r2SCAN with HSE06 band edges gives Ni on an AlAs(001) substrate (remark: this method failed a lab check: a barrier's change between two contacts on one III–V crystal; this method failed a lab check: a barrier's change between two nitrides or other such compounds on Si or Ge) an electron barrier of 0.928 eV and a hole barrier of 1.07 eV. r2SCAN+rVV10 with HSE06 band edges predicts that RuAl(110) on LaAlO$_{3}$(10$\bar{1}$0) has an electron barrier of 1.99 eV. r2SCAN with HSE06 band edges predicts that AuAl2 on Si(111) (remark: this method failed its lab check) has an electron barrier of 0.78 eV and a hole barrier of 0.34 eV. r2SCAN+rVV10 with HSE06 band edges gives a film of Ta$_{3}$B$_{2}$(100) on NdOCl(001) (remark: this method failed a lab check: a barrier's change between two metals on one substrate; 4f levels left out) an electron barrier of 1.56 eV and a hole barrier of 4.38 eV. r2SCAN+rVV10 with HSE06 band edges predicts that P4/mmm TiAl(101) on Pnma Sr3SiO(100) (remark: this method failed a lab check: a barrier's change between two metals on one substrate) has an electron barrier of 0.850 eV and a hole barrier of -0.167 eV. r2SCAN+rVV10 with HSE06 band edges gives a film of Hf$_{2}$S(0001) on VFeSb(110) (remark: this method failed a lab check: a barrier's change between two metals on one substrate) an electron barrier of 0.682 eV and a hole barrier of 0.763 eV. r2SCAN+rVV10 with HSE06 band edges gives R-3m PtCoO2(0001) on P2/c Lu2WO6(001) (remark: this method failed a lab check: a barrier's change between two metals on one substrate) an electron barrier of 1.44 eV and a hole barrier of 3.30 eV. r2SCAN with HSE06 band edges gives Er$_{3}$Si$_{5}$ on a Cd$_{2}$SeTe(110) substrate (remark: this method failed a lab check: a barrier's change between two contacts on one III–V crystal; this method failed a lab check: a barrier's change between two nitrides or other such compounds on Si or Ge; 4f levels left out) an electron barrier of -0.20 eV and a hole barrier of 1.30 eV. r2SCAN+rVV10 with HSE06 band edges predicts that CuPd(110) on WO$_{3}$(010) has an electron barrier of 0.10 eV. r2SCAN with HSE06 band edges gives ErSi on a CdSe(000$\bar{1}$) substrate (remark: this method failed a lab check: a barrier's change between two contacts on one III–V crystal; this method failed a lab check: a barrier's change between two nitrides or other such compounds on Si or Ge; 4f levels left out) an electron barrier of 0.06 eV and a hole barrier of 1.36 eV. r2SCAN with HSE06 band edges predicts that NbSi2 on Ge(110) has an electron barrier of 0.701 eV and a hole barrier of -0.0480 eV. r2SCAN with HSE06 band edges gives TiSi on AlGaN2(0001) (remark: this method failed its lab check) an electron barrier of 1.15 eV and a hole barrier of 3.04 eV. r2SCAN+rVV10 with HSE06 band edges predicts that a film of PrCd(110) on Mg$_{2}$Ge(110) (remark: this method failed a lab check: a barrier's change between two metals on one substrate; 4f levels left out) has an electron barrier of 0.11 eV and a hole barrier of 0.31 eV. r2SCAN+rVV10 with HSE06 band edges predicts that a film of PrHg(110) on cubic CdSe(110) (remark: this method failed a lab check: a barrier's change between two metals on one substrate; 4f levels left out) has an electron barrier of -0.316 eV and a hole barrier of 1.71 eV. r2SCAN+rVV10 with HSE06 band edges gives Fd-3m YIr2(111) on C2/c ZnSiO3(100) (remark: this method failed a lab check: a barrier's change between two metals on one substrate) an electron barrier of 0.973 eV and a hole barrier of 4.58 eV. r2SCAN+rVV10 with HSE06 band edges predicts that a film of fcc Co(100) on AlGaAs$_{2}$(001) [zincblende (100)] (remark: this method failed a lab check: a barrier's change between two metals on one substrate) has an electron barrier of 1.20 eV and a hole barrier of 0.548 eV. r2SCAN+rVV10 with HSE06 band edges gives a film of ScGe$_{2}$(021) on AgGaS$_{2}$(101) (remark: this method failed a lab check: a barrier's change between two metals on one substrate) an electron barrier of 0.901 eV and a hole barrier of 1.37 eV. r2SCAN+rVV10 with HSE06 band edges predicts that a film of NbRh$_{3}$(111) on Te$_{4}$O$_{9}$(0001) (remark: this method failed a lab check: a barrier's change between two metals on one substrate) has an electron barrier of 1.01 eV and a hole barrier of 2.61 eV. r2SCAN with HSE06 band edges gives Eu on a Ga$_{2}$AsP(110) substrate (remark: this method failed a lab check: a barrier's change between two contacts on one III–V crystal; this method failed a lab check: a barrier's change between two nitrides or other such compounds on Si or Ge) an electron barrier of 0.934 eV and a hole barrier of 0.873 eV. r2SCAN with HSE06 band edges predicts that RhSi on an InAs(100) substrate (remark: this method failed a lab check: a barrier's change between two contacts on one III–V crystal; this method failed a lab check: a barrier's change between two nitrides or other such compounds on Si or Ge) has an electron barrier of -0.33 eV and a hole barrier of 0.58 eV. r2SCAN with HSE06 band edges predicts that Zn on a Si(100) substrate has an electron barrier of 0.554 eV and a hole barrier of 0.565 eV. In experiments on Zn on Si, the Schottky barrier for electrons is 0.75 eV (300 K, n-type) and the Schottky barrier for holes is 0.5 eV (p-type). r2SCAN with HSE06 band edges gives Nb$_{2}$Se$_{3}$ on a β-Ga$_{2}$O$_{3}$(100) substrate (remark: this method failed its lab check) an electron barrier of 1.74 eV and a hole barrier of 2.44 eV. r2SCAN with HSE06 band edges predicts that CuAl$_{2}$ on an α-Ga$_{2}$O$_{3}$(0001) substrate (remark: this method failed its lab check) has an electron barrier of -0.69 eV and a hole barrier of 5.31 eV. r2SCAN+rVV10 with HSE06 band edges predicts that Re(0001) on LaAlO$_{3}$(10$\bar{1}$0) has an electron barrier of 1.84 eV.